First-principles data

With r2SCAN+D3, we obtain for a-Ga5Se59Si13Te23 (remark: a learned potential made the glass) an E_form of -0.180 eV/atom.

With r²SCAN, we obtain for a-Sr0.49Si0.41Y0.1O1.46 (remark: a learned potential made the glass) an E_form of -3.246 eV/atom.

Calculations on amorphous Si84Al10Sc6 oxynitride with 9% N with r²SCAN (remark: a learned potential made the glass) yield an E_form of -2.759 eV/atom.

With r2SCAN+D3, we obtain for a-Ge32S18Sb9Se32Si9 (remark: a learned potential made the glass) an E_form of -0.202 eV/atom.

Calculations on amorphous Si64Al36 oxynitride with 35% N with r²SCAN (remark: a learned potential made the glass) yield an E_form of -2.249 eV/atom.

Calculations on a-Mg0.55Si0.38Ti0.07O1.45 with r²SCAN (remark: a learned potential made the glass) yield an E_form of -2.946 eV/atom.

With r²SCAN, we obtain for a-Si0.92Y0.08O1.96 (remark: a learned potential made the glass) an E_form of -2.963 eV/atom.

With r2SCAN+D3, we obtain for amorphous Ge18Si13Ga9Se60 (remark: a learned potential made the glass) an E_form of -0.349 eV/atom.